{"formula": "Mn2Si3O8", "sg": "P-1", "xc": "r²SCAN", "magnetic moment per formula unit [μB]": 0.00}
{"formula": "IrV2NbO8", "sg": "C2/m", "xc": "GGA-PBE", "remark": "another spin order may be lower", "magnetic moment per formula unit [μB]": 1.97}
{"formula": "Ti2VZnC", "sg": "P4/mmm", "xc": "r²SCAN", "magnetic moment per formula unit [μB]": 0.00}
{"formula": "NaInSn3", "sg": "P2/m", "xc": "r²SCAN", "magnetic moment per formula unit [μB]": 0.00}